Calculations on MnCo2PtNi4 (P4/mmm) with DFT (LDA) yield an electronic density of states near the Fermi level (within about 0.2 eV) of 1.615 states/eV per atom, a spin polarization around the Fermi energy of -15.63 %, an arithmetic mean of the Voigt and Reuss shear moduli of 114.5 GPa, a Young's modulus (Voigt–Reuss–Hill average) of 294.9 GPa, an elastic stiffness constant C11 of 326.2 GPa and an elastic stiffness constant C12 of 198.1 GPa.